First-principles data

1. Pt2V8O15 in C2/c, #15: r²SCAN+U net magnetic moment 14.0 μB/formula unit
2. alpha-LiGaO2 in R-3m: r²SCAN+rVV10 net moment 0.00 μB/formula unit
3. ZrNbGa in P6_3/mmc, #194: r²SCAN total spin moment 0.00 μB/formula unit
4. InTi2I6 in C2, #5: r²SCAN+U+rVV10 total spin moment 3.00 μB/formula unit
5. FePt2 in I4/mmm: GGA-PBEsol magnetic moment 3.56 μB per formula unit
6. Li2ZnTiO4 in Pmn2_1, #31: r²SCAN total magnetic moment per formula unit 0.00 μB
7. Sr4Al6O13 in I-43m, #217: r²SCAN+rVV10 M_tot 0.00 μB per formula unit
8. SiB2O4F2 in I-42d, #122: GGA-PBE magnetic moment per formula unit 0.00 μB
9. NaLaRu2O6 in P4/mmm, #123: r²SCAN (remark: another spin order may be lower) magnetic moment 3.96 μB/formula unit
10. Pb2(BO3)Br in P321, #150: r²SCAN magnetic moment 0.00 μB per formula unit
11. Y2CoCrO6 in R-3, #148: WC (remark: another spin order may be lower) net magnetic moment per f.u. 3.0 μB
12. C15 GdRh2: HSE M_tot 6.92 μB per formula unit
13. ScMo2C3 in P6_3/mmc, #194: r²SCAN total magnetic moment 0.00 μB per formula unit
14. Na3VO4 (sodium orthovanadate) in R3c, #161: r²SCAN net moment per formula unit 0.00 μB
15. Cs3CuTiS4 in P2/c, #13: r²SCAN magnetic moment per formula unit 0.00 μB
16. YPS4 (yttrium thiophosphate) in I4_1/acd, #142: r²SCAN+rVV10 net magnetic moment 0.00 μB per formula unit
17. Zr2CuZn2Al in C2/m, #12: r²SCAN total spin moment 2.14 μB/formula unit
18. AgCO3 in C2/c, #15: rev-vdW-DF2 total magnetic moment 0.00 μB/formula unit
19. Cs3NbO4 in Imm2, #44: HSE net moment 0.00 μB/formula unit
20. La6Zr3N10 in C2/m: r²SCAN net magnetic moment 0.00 μB per formula unit
21. SrBiCrTcO6 in R3, #146: r²SCAN M_tot 0.00 μB per formula unit
22. Rb2NaCrF6 in Fm-3m: GGA-PBE total magnetic moment 3.0 μB/formula unit
23. Ti24Ge5N21 in P-3m1, #164: r²SCAN net moment per formula unit 0.00 μB
24. Ti5Co3 in P63/mcm: r²SCAN magnetic moment per formula unit 0.82 μB